Simulation summary

CoAgSb2 (#164) by HSE12 -> unit cell volume 80.03 Å³, number of formula units Z 1, volume per atom 20.01 Å³
W2GeSi3 (P4mm) by PBEsol -> unit cell volume 82.45 Å³, number of atoms in the cell 6
La3Ge2N3O4 (#71) by PBE -> cell volume 312.5 Å³, number of atoms in the cell 24, volume per atom 13.02 Å³
YPd2Si2 (#139) by r²SCAN -> unit cell volume 169.7 Å³, number of atoms in the cell 10